{"compound": "orthorhombic KHg2AlS4", "space_group": "I222, No. 23", "system": "pressure: 1.5 GPa", "method": "DFT (r2SCAN)", "theoretical band-gap energy [eV]": 1.75}
{"compound": "Ti6PtSn", "space_group": "Pm-3", "system": "119Sn Mössbauer spectrum", "method": "DFT (r2SCAN)", "δ(Sn) relative to CaSnO3 or SnO2 [mm/s]": 1.57, "QS(Sn) [mm/s]": 0.00}
{"compound": "Cr2SnC", "space_group": "R3m", "method": "DFT (PBEsol)", "bulk elastic modulus [GPa]": 147}
{"compound": "K3SbSe4", "space_group": "R3c", "method": "r2SCAN+rVV10 and r2SCAN", "conduction-band Fröhlich electron–phonon coupling constant": 2.05, "Eb (electron polaron) [meV]": 40, "conduction-band polaron mass [m₀]": 1.0, "Fröhlich coupling constant α for holes": 2.83, "binding energy E_pol of a hole polaron [meV]": 57, "m* (hole polaron) [m₀]": 2.4}
{"compound": "orthorhombic MoIr2Zn2", "space_group": "Cmmm, No. 65", "method": "DFT (r2SCAN)", "absolute value of the nuclear quadrupole coupling constant of zinc [MHz]": 3.76, "Zn NQR frequency ν_NQR (highest line) [MHz]": 1.09}
{"compound": "cubic Ca2AgAs", "space_group": "Fm-3m, No. 225", "method": "PBEsol+SOC", "remark": "doubtful: so small a gap may close between the k-points", "theoretical band-gap energy [eV]": 0.06}
{"compound": "Mg4IrPtGe2", "space_group": "P-6m2", "method": "DFT (r2SCAN)", "mean Bader charge on magnesium atoms [e]": 1.56, "mean Bader charge on iridium atoms [e]": -3.05, "mean Bader charge on platinum atoms [e]": -2.65, "mean Bader charge on germanium atoms [e]": -0.28}
{"compound": "TlSe-type thallium indium diselenide", "system": "(1 1 0) surface", "method": "r2SCAN+rVV10", "remark": "may be polar", "E_surf [J/m^2]": 0.72}